Calculated properties

Q: What does GGA-PBEsol give for TiZn5 [P2/m]?
A: The theoretical energy gap is 0.0 eV.

Task: estimate the HSE result for the C_O–F_O complex in bixbyite indium(III) oxide (remark: C_O–F_O(+7) may not be converged; C_O(+6) may not be converged).
Answer: binding energy Eb for C_O^{6+} + F_O^{+} ⇌ (C_O-F_O)^{7+} (energy cost of separating the pair) -1.83 eV

Task: estimate the r²SCAN result for V4Mn2Ga3C3 [C2/c].
Answer: theoretical energy gap 0.0 eV

Q: What does LDA give for Ta3NbMo2 [I4/mmm] (+0.5% biaxial strain in the (001) plane)?
A: The density of electronic states g(E) within roughly 0.4 eV on either side of the Fermi level is 1.001 states/eV per atom.

Q: What does r2SCAN+rVV10 give for PdBi3 [Pnma]?
A: The volume is 27 A^3/atom.

Q: What does r²SCAN give for Pt13Ag3 [P-6m2]?
A: The B0 is 232 GPa.

Task: estimate the r2SCAN+rVV10 result for LaPdSb [F-43m].
Answer: heat of formation -1.2 eV per atom

Q: What does r²SCAN give for Mg3NiIr2In3 [P-62m]?
A: The free-carrier plasma energy without interband screening is 4.73 eV, the minimum unscreened ħω_p over polarizations is 3.68 eV, the lowest plasmon frequency is 14.30 eV, the plasmonic quality factor −ε1/ε2 at 633 nm is 0.53, the solar absorptance at zero transmittance is 35 % and the luminous transmittance T_lum for a 10 nm thin film is 32 %.

Task: estimate the r2SCAN+rVV10 result for UIBr6 [C2/m].
Answer: number of 6d electrons per uranium atom in filled states 2.5, number of 5f electrons per uranium atom in filled states 2.8, occupied U 5f band centre relative to the VBM -0.85 eV, number of 5p electrons per iodine atom in filled states 4.8, occupied I 5p band centre relative to the VBM -1.18 eV and number of 4p electrons per bromine atom in filled states 5.1

Task: estimate the r2SCAN+SOC result for SrMgPd2Cd [I-4m2].
Answer: heat of formation -0.6 eV per atom

Task: estimate the PBEsol+DMFT result for NbWS4 [P2/m].
Answer: long-time d-shell moment in the paramagnet (maximum over sites) 0.116 μ_B, maximum equal-time d-shell moment 1.676 μ_B and quasiparticle mass enhancement 1/Z 1.043

Task: estimate the OFR2 result for cubic perovskite BaFeO3 (under 1.5 GPa).
Answer: density of electronic states g(E) within roughly 0.2 eV on either side of the Fermi level 0.228 states/eV per atom, spin polarization near the Fermi level -22.04 % and largest on-site spin moment 2.853 μ_B